Computed values

According to r2SCAN shifted to the HSE06 gap, Cs3VO(CO3)(O2)2 [Cm, #8] has a refractive index at long wavelengths of 1.69, an electronic permittivity of 2.85, a refractive index at 589 nm of 1.72, a birefringence at long wavelengths of 0.029, a birefringence at 589 nm of 0.033 and a Abbe number of 37. At the r2SCAN shifted to the HSE06 gap level, TlCuPaS3 [Cmcm] shows a refractive index at long wavelengths of 2.48, an electronic permittivity of 6.15, a refractive index at 589 nm of 2.66, a birefringence at long wavelengths of 0.181, a birefringence at 589 nm of 0.255 and an onset of direct absorption at 1 per μm of 2.30 eV. At the r2SCAN shifted to the HSE06 gap level, ZnSO4 [Pnma] shows a refractive index at long wavelengths of 1.67, an electronic permittivity of 2.80, a refractive index at 589 nm of 1.69, a birefringence at long wavelengths of 0.019, a birefringence at 589 nm of 0.019 and a Abbe number of 76. In experiments on it, the refractive index is 1.669 (zinkosite, at 589 nm). At the r2SCAN+rVV10 shifted to the HSE06 gap level, CsAgZnCl4 [P21/m, #11] shows a refractive index at long wavelengths of 1.76, an electronic permittivity of 3.09, a refractive index at 589 nm of 1.79, a birefringence at long wavelengths of 0.034, a birefringence at 589 nm of 0.035 and a Abbe number of 42. According to r2SCAN+U shifted to the HSE06 gap, BaMn(SO4)2 [C2/m, #12] has a refractive index at long wavelengths of 1.62, an electronic permittivity of 2.63, a refractive index at 589 nm of 1.63, a birefringence at long wavelengths of 0.031, a birefringence at 589 nm of 0.032 and a Abbe number of 71. At the r2SCAN+U+rVV10 shifted to the HSE06 gap level, MnGeCl4 [C2/m] shows a refractive index at long wavelengths of 2.04, an electronic permittivity of 4.14, a refractive index at 589 nm of 2.10, a birefringence at long wavelengths of 0.118, a birefringence at 589 nm of 0.133 and a Abbe number of 21. According to r2SCAN+rVV10 shifted to the HSE06 gap, LiPaBr5 [C2/c, #15] has a refractive index at long wavelengths of 1.76, an electronic permittivity of 3.08, a refractive index at 589 nm of 1.79, a birefringence at long wavelengths of 0.036, a birefringence at 589 nm of 0.040 and a Abbe number of 35. At the r2SCAN shifted to the HSE06 gap+SOC level, K2PbZr3O8 [R3m] shows a refractive index at long wavelengths of 1.93, an electronic permittivity of 3.72, a refractive index at 589 nm of 1.98, a birefringence at long wavelengths of 0.142, a birefringence at 589 nm of 0.155 and a Abbe number of 28.